Simulation summary

rhombohedral ThLaN2 (space group R-3m) by r2SCAN -> ħω_p (intraband, unscreened) 4.80 eV, smallest principal value of unscreened ħω_p 4.69 eV, lowest plasmon frequency 1.94 eV, width of the transparent region above the plasmon frequency 0.51 eV, solar absorptance at zero transmittance 49 %, T_vis of a 10 nm film 90 %
cubic ZnMn4Ta (space group F-43m) by r2SCAN -> ħω_p (intraband, unscreened) 2.46 eV, lowest plasmon frequency 16.64 eV, localized surface plasmon resonance quality factor −ε_1/ε_2 at 633 nm 0.19, solar absorptance at zero transmittance 37 %, T_vis of a 10 nm film 16 %, absorptive part ε_2 of the interband dielectric function averaged from 800 to 2500 nm 55